First-principles data

| Compound | Space group | Functional | Result | lab value |
|---|---|---|---|---|
| orthorhombic YFO | - | r²SCAN+U | energy above hull 0.0 meV/atom; density 5.67 g/cm³ | density = 5.667 g/cm³ (perovskite, from unit-cell volume) |
| CsHgMoCl6 | P312 | r²SCAN+U+rVV10 | energy above hull 46 meV/atom; density 3.59 g/cm³; formation energy with spin-orbit coupling -1.344 eV/atom | - |
| Li6AtBr5 | C2/m | r2SCAN meta-GGA | energy above hull 29 meV/atom; density 4.04 g/cm³; formation energy with spin-orbit coupling -1.594 eV/atom | - |
| TlCoGaO₄ | Imma | r²SCAN+U | energy above hull 114 meV/atom; density 7.85 g/cm³; formation energy with spin-orbit coupling -1.355 eV/atom | - |